First-principles data

Formula & Space group & Method & Unit cell volume (Z = 2) [Å³] \\
\hline
monoclinic GeZrO$_{4}$ & P2$_{1}$/m, #11 & DFT (PBE) & 143.9 \\